Simulation summary

MgPo2 [Pa-3] was studied in r²SCAN+rVV10, where its calculated band gap equals 1.04 eV.

Within r²SCAN+rVV10 with dielectric-dependent hybrid r²SCAN band edges, tetragonal ZnSiAs₂ (110)/tetragonal ZnGeP₂ (110) (remark: not checked against measurements) is found to have a valence offset (film less substrate) of 0.23 eV and a conduction offset (film less substrate) of 0.12 eV.

HgAs₂ [Pna2₁] was studied in HSEsol, where its magnetic moment equals 0.00 μB per atom.

Zr₃ScN₄ [Pm3̄m] was studied in r²SCAN with the coupling to phonons, where its Sommerfeld coefficient γ in r2SCAN, with any correction for spin-orbit coupling equals 8.49 mJ/(mol K²).

Within r2SCAN, Sn₃Ca₄GeN₈ [R3̄m] (at 300 K) is found to have a lattice thermal conductivity within one 100 nm grain (a) of 3.4 W/(m K), a lattice thermal conductivity within one 100 nm grain (b) of 3.4 W/(m K) and a lattice thermal conductivity within one 100 nm grain (c) of 2.2 W/(m K).

Within r2SCAN, CuPdSr₃ [P2₁/m] is found to have a mean Bader charge (Sr) of 1.12 e, a mean Bader charge (Pd) of -1.91 e and a mean Bader charge (Cu) of -1.45 e.

Within r2SCAN, Zr3NbCN3 [Amm2] is found to have a formation energy of -1.57 eV per atom.

Holes in BiAsO4 [I41/a] was studied in HSE06 with spin–orbit coupling, where its Seebeck coefficient at 300 K (doping 1e+18 per cm³) equals 633 μV/K, its Seebeck coefficient at 300 K (doping 1e+19 per cm³) equals 436 μV/K, its Seebeck coefficient at 300 K (doping 1e+20 per cm³) equals 244 μV/K and its Seebeck coefficient at 300 K (doping 1e+21 per cm³) equals 90 μV/K.